{"formula": "CaMn2P2", "sg": "I4/mmm", "xc": "r2SCAN", "remark": "other calculations of this phase find no net moment", "net moment per formula unit [μB]": 2.98}
{"formula": "Zr5N2", "sg": "C2/c", "xc": "r2SCAN+rVV10", "net moment per formula unit [μB]": 0.00}
{"formula": "molybdenum pentafluoride", "sg": "C2/c", "xc": "HSE06", "net moment per formula unit [μB]": 1.00}
{"formula": "ScIn4N5 (scandium indium nitride)", "sg": "Cmc2_1", "xc": "r2SCAN", "net moment per formula unit [μB]": 0.00}
{"formula": "La2I2Br", "sg": "C2/m", "xc": "r2SCAN+D4", "net moment per formula unit [μB]": 0.00}
{"formula": "Cs8Co3MnW2Re2N14", "sg": "P1", "xc": "r2SCAN", "net moment per formula unit [μB]": 0.00}
{"formula": "Zn2VN3 (zinc vanadium nitride)", "sg": "Cmc2_1", "xc": "r2SCAN+rVV10", "net moment per formula unit [μB]": 0.00}
{"formula": "YAlSi", "sg": "Cmcm", "xc": "PBEsol", "net moment per formula unit [μB]": 0.00}
{"formula": "NaB6 (sodium boride)", "sg": "Cmmm", "xc": "r2SCAN", "net moment per formula unit [μB]": 0.00}
{"formula": "LiMg2AlTe4", "sg": "Pc", "xc": "HSE06", "net moment per formula unit [μB]": 0.00}
{"formula": "Fe3Te3O9(TeO3)", "sg": "P2_1/c", "xc": "r2SCAN+U", "net moment per formula unit [μB]": 0.00}
{"formula": "HfVSe4 (hafnium vanadium selenide)", "sg": "P-3m1", "xc": "PBE+D3(BJ)", "remark": "another spin order may be lower", "net moment per formula unit [μB]": 1.07}
{"formula": "BaRh2Ir2Si4 (barium rhodium iridium silicide)", "sg": "C2/m", "xc": "SCAN", "net moment per formula unit [μB]": 0.00}
{"formula": "C16H24Mn2N2O10", "sg": "P-1", "xc": "r2SCAN+rVV10", "net moment per formula unit [μB]": 0.00}
{"formula": "W2Si3O12", "sg": "R-3c", "xc": "r2SCAN", "net moment per formula unit [μB]": 0.00}
{"formula": "GdSbO2Br2", "sg": "P4mm", "xc": "r2SCAN+rVV10", "net moment per formula unit [μB]": 0.00}
{"formula": "Hg10Zn6TcO17(OH)", "sg": "P1", "xc": "r2SCAN", "remark": "the magnetic order is undecided", "net moment per formula unit [μB]": 0.00}
{"formula": "Cd2OTe", "sg": "I-42d", "xc": "LAK", "net moment per formula unit [μB]": 0.00}
{"formula": "Cu6TaNbSe8 (copper tantalum niobium selenide)", "sg": "F-43m", "xc": "r2SCAN", "net moment per formula unit [μB]": 0.00}
{"formula": "SmCu2Al intermetallic", "sg": "P6_3/mmc", "xc": "r2SCAN", "remark": "4f moments left out", "net moment per formula unit [μB]": 0.00}
{"formula": "Mg2OsH6 (magnesium osmium hydride)", "sg": "Fm-3m", "xc": "r2SCAN", "net moment per formula unit [μB]": 0.00}
{"formula": "SrPd2Si2 (strontium palladium silicide)", "sg": "I4/mmm", "xc": "r2SCAN", "net moment per formula unit [μB]": 0.00}
{"formula": "Sc2ZrN3 (scandium zirconium nitride)", "sg": "P-3m1", "xc": "r2SCAN", "net moment per formula unit [μB]": 0.00}
{"formula": "KSi3AsSe5", "sg": "Cm", "xc": "r2SCAN", "net moment per formula unit [μB]": 0.00}